compound; space group; method; remark; result
Ag3In; Pmm2; optB88-vdW; doubtful: it relaxed to a cell whose proportions differ from the given one's by over 8%; conventional cell volume (Z = 1) 75.75 Å³
Hf11N12; P-1; r²SCAN+rVV10; -; volume of the unit cell (Z = 1) 273.0 Å³
MnTiF6; Fm-3m; TPSS; -; unit cell volume (Z = 4) 506.2 Å³
CeF6Zn; R-3; r²SCAN+U; -; "unit cell volume (hexagonal axes) 372.0 Å³; number of atoms in the cell 24; volume per atom 15.50 Å³"